r2SCAN with HSE06 band edges gives nitrogen replacing oxygen in La4Bi2O9 (P1, No. 1) (position 1a, x/a = 0.82, y/b = 0.83, z/c = 0.17) a (+2/+3) charge transition level below the CBM of 3.55 eV.
r2SCAN with HSE06 band edges predicts that carbon replacing oxygen in alpha-Al2O3 (R-3c, No. 167) (remark: further charges may be stable) has a (−1/0) charge transition level below the CBM of 4.50 eV, a (−2/−1) charge transition level above the VBM of 5.86 eV and a (−2/−1) charge transition level below the CBM of 2.24 eV.